| compound | symmetry | system | theory | calculated band gap [eV] |
|---|---|---|---|---|
| Zn5Hg3S8 | P3m1 | constrained to the Cd5Hg3S8 lattice | hybrid DFT (HSE06) | 1.14 |